At the r2SCAN+rVV10 level, TlAuI3 (C2/m) shows a mean electron effective mass of 0.35 electron masses.
At the r2SCAN+rVV10 level, BaPbHgO2I2 (Cm) shows a mean electron effective mass of 0.83 electron masses.
According to r2SCAN+rVV10, RbMg2In2Cl7 (C2/m) has a mean electron effective mass of 0.99 electron masses.
At the r2SCAN+rVV10 level, Ag2CdSnS4 (Pmn21) shows a mean electron effective mass of 0.15 electron masses.
According to mBJ, SnSi7C8 (F-43m) has a mean electron effective mass of 0.36 electron masses.
At the rSCAN level, ZrSnSe2S2 (P-4) shows a mean electron effective mass of 0.65 electron masses.
According to r²SCAN, tetragonal zircon BiVO4 has a mean electron effective mass of 1.31 electron masses.
According to PBEsol, LiLuCl4 (I41/a) has a mean electron effective mass of 1.68 electron masses.
According to r2SCAN+rVV10, K2CaThSe4 (P2/m) has a mean electron effective mass of 0.82 electron masses.
At the rev-vdW-DF2 level, C4Cl3CoO4Pb (R3) (in the C4Cl3CoO4Ge lattice) shows a mean electron effective mass of 1.90 electron masses.
At the r²SCAN level, AgCu2MgO2(SeO4)2 (P1) shows a mean electron effective mass of 2.90 electron masses.
According to r²SCAN, EuWO4 (I4_1/a) has a mean electron effective mass of 2.10 electron masses.
According to HISS+SOC, Al5AsSb4 (Cm) has a mean electron effective mass of 0.38 electron masses.
According to r2SCAN+rVV10, Ba2AgGaS4 (P2_1/c) has a mean electron effective mass of 0.52 electron masses.
At the r2SCAN+U+rVV10 level, Na2CdMnBr6 (R3) shows a mean electron effective mass of 0.42 electron masses.
At the r2SCAN+U level, CoAl2TeO8 (Cmmm) shows a mean electron effective mass of 2.90 electron masses.